[MS2] CrSb2 in Pnnm: conventional cell volume = 135.0 Å³, number of atoms in the cell = 6
[DFT-r2SCAN] Au3Ag7 in C2/m: conventional cell volume = 346.7 Å³, number of formula units Z = 2, volume per atom = 17.34 Å³
[DFT-PBE] In3GaN4 in P-43m: conventional cell volume = 118.8 Å³, number of formula units Z = 1
[r2SCAN+U] FeNbO4 in Pbcn: conventional cell volume = 265.7 Å³, number of formula units Z = 4, volume per atom = 11.07 Å³
[DFT (LDA)] MgGa2GeN4 in I-42m: conventional cell volume = 179.7 Å³, number of atoms in the cell = 16
[DFT-r2SCAN] BaAs2 in Pc: conventional cell volume (18 atoms) = 543.1 Å³
[DFT-r2SCAN] Sc4CoSb in C2/c: conventional cell volume = 523.0 Å³, number of atoms in the cell = 24, volume per atom = 21.79 Å³
[SevenNet-l3i5 (machine-learned potential)] CeLaTa2Se2 in P4mm: conventional cell volume = 156.6 Å³, number of atoms in the cell = 6
[PET-MAD-S 1.6 (machine-learned potential)] CsKBr2 in R-3m: conventional cell volume (hexagonal axes) = 503.6 Å³, number of formula units Z = 3, volume per atom = 41.97 Å³
[PET-OMAD-S (machine-learned potential)] rutile WO2 in P42/mnm: conventional cell volume = 65.87 Å³, number of formula units Z = 2, volume per atom = 10.98 Å³
[DFT-r2SCAN] K2PtAs2 in Cmcm: conventional cell volume (Z = 4) = 562.2 Å³, volume per atom = 28.11 Å³
[DFT-r2SCAN] YAuGa in P63/mmc: conventional cell volume = 124.9 Å³, number of atoms in the cell = 6, volume per atom = 20.81 Å³
[DFT-r2SCAN] Ba4Zr3O10 in I4/mmm: conventional cell volume (34 atoms) = 535.2 Å³, volume per atom = 15.74 Å³
[DFT-PBE] Mg4As2BrCl in P2/m (remark: doubtful: the cell's symmetry or starting geometry may have kept it from a lower structure): conventional cell volume = 181.9 Å³, number of formula units Z = 1
[DFT-PBE] Fe2NiPd in P4/mmm: conventional cell volume (4 atoms) = 50.48 Å³
[revTPSS] rock-salt ScN in Fm-3m: conventional cell volume = 92.04 Å³, number of atoms in the cell = 8
[DFT-r2SCAN] Sr2NiO2Cl2 in I4/mmm: conventional cell volume = 247.0 Å³, number of atoms in the cell = 14
[DFT (LDA)] CdHgSSe in Pmm2: conventional cell volume = 105.7 Å³, number of formula units Z = 1
[PBE+D3(BJ)] InB6N7 in Fmm2: conventional cell volume = 553.7 Å³, number of atoms in the cell = 56, volume per atom = 9.888 Å³
[DFT-PBEsol] Sc3Au2Hg in P4/mmm: conventional cell volume (Z = 1) = 117.2 Å³, volume per atom = 19.53 Å³
[DFT-r2SCAN] CsPbSb in C2/m: conventional cell volume (Z = 4) = 520.1 Å³
[DFT-PBEsol] Hf2WC3 in I4/mmm: conventional cell volume (Z = 2) = 137.4 Å³
[DFT-r2SCAN] tetragonal WO3 in P4/nmm: conventional cell volume = 112.1 Å³, number of atoms in the cell = 8
[SevenNet-0 (machine-learned potential)] CaMg2InO in P4/mmm: conventional cell volume = 97.33 Å³, number of formula units Z = 1, volume per atom = 19.47 Å³